Q: What does HSE06 give for MgLiCuSnS4 in I-4 (+1% biaxial strain in the (001) plane)?
A: The calculated E_gap is 2.26 eV.